DFT results

crystal  method  slope of the stacking-fault energy [mJ/m² per at.%]  stacking-fault energy of the pure metal [mJ/m²]  volume added per dissolved atom [Å³]
arsenic in copper  r²SCAN  -7.13  51.1  5.12